At the DFT-r2SCAN level, monoclinic ordered Rb$_{0.5}$K$_{0.5}$NO$_{3}$ (space group C2/c, no. 15) shows a maximum phonon frequency of 1460 cm-1, a maximum longitudinal phonon frequency at the Gamma point of 1460 cm-1, a DOS-weighted average phonon frequency ω$_{av}$ of 474 cm-1, a Debye temperature from the mean phonon frequency of 910 K, a largest phonon band gap of 526 cm-1 and a ZPE of 88.2 meV/atom.
According to DFT-HSE06, LaGaTe2 (space group P21/m) has a calculated E$_{gap}$ of 1.5 eV.